DFT results

Within r²SCAN+rVV10 with HSE06 band edges, Ibam SiSe2(010) on R-3m RbSmO2(0001) (remark: 4f levels left out) is found to have a valence offset (film less substrate) of -1.87 eV and a conduction offset (film less substrate) of -4.09 eV.